First-principles data

Al5Cu6 in Cmmm was studied in r²SCAN, where its electrons per atom (filled shells, Cu 3d) equals 9.7, its band centre from the Fermi level (filled shells, Cu 3d) equals -4.02 eV, its electrons per atom (filled shells, Al 3p) equals 2.6 and its band centre from the Fermi level (filled shells, Al 3p) equals -4.35 eV.

Within r2SCAN+U+rVV10, CuH10P4O16 in P-1 is found to have an electrons per atom (filled shells, Cu 3d) of 9.2, a band centre from the valence band top (filled shells, Cu 3d) of -2.79 eV, an electrons per atom (filled shells, H 1s) of 0.4, a band centre from the valence band top (filled shells, H 1s) of -7.58 eV, an electrons per atom (filled shells, P 3p) of 1.1 and a band centre from the valence band top (filled shells, P 3p) of -5.64 eV.